{"compound": "Hf-Ni-Ga-Bi compound Hf2Ni2GaBi", "space_group": "No. 122", "system": "electron transport", "method": "HSE06 + spin-orbit coupling", "Seebeck coefficient at 600 K (doping 1e+18 per cm³) [μV/K]": -271, "Seebeck coefficient at 600 K (doping 1e+19 per cm³) [μV/K]": -375, "Seebeck coefficient at 600 K (doping 1e+20 per cm³) [μV/K]": -210, "Seebeck coefficient at 600 K (doping 1e+21 per cm³) [μV/K]": -72}
{"compound": "bismuth indium oxide (BiInO4)", "space_group": "No. 13", "system": "electron transport", "method": "HSE06 + spin-orbit coupling", "Seebeck coefficient at 600 K (doping 1e+18 per cm³) [μV/K]": -357, "Seebeck coefficient at 600 K (doping 1e+19 per cm³) [μV/K]": -172, "Seebeck coefficient at 600 K (doping 1e+20 per cm³) [μV/K]": -52}
{"compound": "barium titanium tin oxide (Ba3TiSn2O9)", "space_group": "No. 164", "system": "electron transport", "method": "HSE06 + spin-orbit coupling", "Seebeck coefficient at 600 K (doping 1e+18 per cm³) [μV/K]": -465, "Seebeck coefficient at 600 K (doping 1e+19 per cm³) [μV/K]": -272, "Seebeck coefficient at 600 K (doping 1e+20 per cm³) [μV/K]": -115, "Seebeck coefficient at 600 K (doping 1e+21 per cm³) [μV/K]": -85}
{"compound": "Y4Te3Se4", "space_group": "C2/m", "system": "holes", "method": "r²SCAN + spin-orbit coupling", "Seebeck coefficient at 600 K (doping 1e+18 per cm³) [μV/K]": 696, "Seebeck coefficient at 600 K (doping 1e+19 per cm³) [μV/K]": 498, "Seebeck coefficient at 600 K (doping 1e+20 per cm³) [μV/K]": 303, "Seebeck coefficient at 600 K (doping 1e+21 per cm³) [μV/K]": 119}
{"compound": "cubic antiperovskite K3AuO", "system": "electron transport", "method": "r²SCAN + spin-orbit coupling", "remark": "The undoped crystal's own electrons and holes change the coefficient by 10 μV/K or more up to 10¹⁸ per cm³ at 600 K and up to 10¹⁹ at 900 K, and the second set's often at heavier doping and lower temperature too. Those values hang on the gap, and on giving electrons and holes the same relaxation time. r2SCAN usually makes a gap too narrow. HSE06 gives these bands a gap of 1.39 eV", "Seebeck coefficient at 600 K (doping 1e+18 per cm³) [μV/K]": -465, "Seebeck coefficient at 600 K (doping 1e+19 per cm³) [μV/K]": -374, "Seebeck coefficient at 600 K (doping 1e+20 per cm³) [μV/K]": -191, "Seebeck coefficient at 600 K (doping 1e+21 per cm³) [μV/K]": -64}
{"compound": "cesium gold oxide (Cs7Au5O2)", "space_group": "No. 71", "system": "electron transport", "method": "r²SCAN + spin-orbit coupling", "remark": "The undoped crystal's own electrons and holes change the coefficient by 10 μV/K or more up to 10¹⁸ per cm³ at 900 K, and the second set's often at heavier doping and lower temperature too. Those values hang on the gap, and on giving electrons and holes the same relaxation time. r2SCAN usually makes a gap too narrow. HSE06 gives these bands a gap of 1.71 eV", "Seebeck coefficient at 600 K (doping 1e+18 per cm³) [μV/K]": -564, "Seebeck coefficient at 600 K (doping 1e+19 per cm³) [μV/K]": -368, "Seebeck coefficient at 600 K (doping 1e+20 per cm³) [μV/K]": -187, "Seebeck coefficient at 600 K (doping 1e+21 per cm³) [μV/K]": -53}
{"compound": "Bi2GeO5", "space_group": "No. 15", "system": "hole carriers", "method": "r²SCAN + spin-orbit coupling", "remark": "The holes are so heavy that they may hop rather than move in bands, which the calculation assumes", "Seebeck coefficient at 600 K (doping 1e+18 per cm³) [μV/K]": 805, "Seebeck coefficient at 600 K (doping 1e+19 per cm³) [μV/K]": 607, "Seebeck coefficient at 600 K (doping 1e+20 per cm³) [μV/K]": 408, "Seebeck coefficient at 600 K (doping 1e+21 per cm³) [μV/K]": 207}
{"compound": "barium silver antimonide (BaAgSb)", "space_group": "No. 194", "system": "electron transport", "method": "HSE06 + spin-orbit coupling", "Seebeck coefficient at 600 K (doping 1e+18 per cm³) [μV/K]": -176, "Seebeck coefficient at 600 K (doping 1e+19 per cm³) [μV/K]": -372, "Seebeck coefficient at 600 K (doping 1e+20 per cm³) [μV/K]": -198, "Seebeck coefficient at 600 K (doping 1e+21 per cm³) [μV/K]": -85}
{"compound": "cesium copper oxide (CsCuO)", "space_group": "No. 63", "system": "hole carriers", "method": "HSE06 + spin-orbit coupling", "Seebeck coefficient at 600 K (doping 1e+18 per cm³) [μV/K]": 685, "Seebeck coefficient at 600 K (doping 1e+19 per cm³) [μV/K]": 487, "Seebeck coefficient at 600 K (doping 1e+20 per cm³) [μV/K]": 293, "Seebeck coefficient at 600 K (doping 1e+21 per cm³) [μV/K]": 118}
{"compound": "KLiSO4", "space_group": "No. 159", "system": "hole carriers", "method": "r²SCAN + spin-orbit coupling", "Seebeck coefficient at 600 K (doping 1e+18 per cm³) [μV/K]": 827, "Seebeck coefficient at 600 K (doping 1e+19 per cm³) [μV/K]": 628, "Seebeck coefficient at 600 K (doping 1e+20 per cm³) [μV/K]": 430, "Seebeck coefficient at 600 K (doping 1e+21 per cm³) [μV/K]": 232}
{"compound": "HP-KB3O5", "system": "electron transport", "method": "HSE06 + spin-orbit coupling", "Seebeck coefficient at 600 K (doping 1e+18 per cm³) [μV/K]": -529, "Seebeck coefficient at 600 K (doping 1e+19 per cm³) [μV/K]": -332, "Seebeck coefficient at 600 K (doping 1e+20 per cm³) [μV/K]": -152}
{"compound": "zinc platinum oxide (Zn2Pt3O8)", "space_group": "No. 12", "system": "hole carriers", "method": "HSE06 + spin-orbit coupling", "Seebeck coefficient at 600 K (doping 1e+18 per cm³) [μV/K]": 727, "Seebeck coefficient at 600 K (doping 1e+19 per cm³) [μV/K]": 529, "Seebeck coefficient at 600 K (doping 1e+20 per cm³) [μV/K]": 334, "Seebeck coefficient at 600 K (doping 1e+21 per cm³) [μV/K]": 160}